Computed values

Crystal, Symmetry, Functional, Real part of the dielectric function at 633 nm, ε_2 at 633 nm
HfMo5, "Cmmm, no. 65", DFT-r2SCAN, -1.6, 29
Sc2PtAuGa4, "Amm2, no. 38", DFT-r2SCAN, 3.9, 25
Sr3Ir2Ge4, "C2/m, no. 12", DFT-r2SCAN, 3.2, 10
La5Mg3, P4/mmm, DFT-r2SCAN, -9.3, 22
Sc2MoNi9, "P4/mmm, no. 123", DFT-r2SCAN, 10, 40
NbW6Mo, P4/mmm, DFT-r2SCAN, 0.81, 27
Pd3As2, Ibam, DFT-r2SCAN, -4.6, 22
NbAg2Zn3, "P4/mmm, no. 123", DFT-r2SCAN, -4.7, 16